SrCuAlTe3 in P21/m by r2SCAN+rVV10 -> magnitude of the Cu quadrupole coupling constant 8.81 MHz, highest pure quadrupole resonance frequency of copper 4.65 MHz, Al-site Vzz -1.37 ×10²¹ V/m², Al quadrupolar asymmetry parameter ηQ 0.20, magnitude of the Al quadrupole coupling constant 4.87 MHz, highest pure quadrupole resonance frequency of aluminum 1.45 MHz
defect chalcopyrite cadmium selenogallate(103) by r2SCAN+rVV10 -> E_surf 0.64 J/m²
Zn2Ta2O7 in #12, electrons as charge carriers by r2SCAN with spin–orbit coupling -> peak thermoelectric power factor per relaxation time at 300 K 5.4 ×10¹⁰ W/(m K² s), peak thermoelectric power factor per relaxation time at 600 K 13 ×10¹⁰ W/(m K² s), peak thermoelectric power factor per relaxation time at 900 K 19 ×10¹⁰ W/(m K² s)
Na2SrHgSb2 in #26 by r2SCAN+rVV10 -> density of states at the Fermi level with spin-orbit coupling 0.004 per eV per atom
WMo in #129 by r²SCAN -> reflectance at a wavelength of 450 nm 55 %, reflectance at a wavelength of 550 nm 56 %, reflectance at a wavelength of 633 nm 59 %, reflectance at a wavelength of 650 nm 59 %
C8H7BaNO5 in #2 by r2SCAN+rVV10 -> 5p-projected electron count per Ba site in the occupied bands 6.0, DOS-weighted average of E − E_VBM over occupied Ba 5p states -10.93 eV, 2p-projected electron count per C site in the occupied bands 2.5, DOS-weighted average of E − E_VBM over occupied C 2p states -5.13 eV, 2p-projected electron count per O site in the occupied bands 4.9, DOS-weighted average of E − E_VBM over occupied O 2p states -3.37 eV
ScHfNi10 in #47 by r²SCAN -> average volume per atom 12.4 Å3/atom
RhSbTe in #14 by r²SCAN -> lightness in the CIE L*a*b* color space 77, CIE 1976 a* coordinate 0.00, yellowness (b*) -2, C*ab 2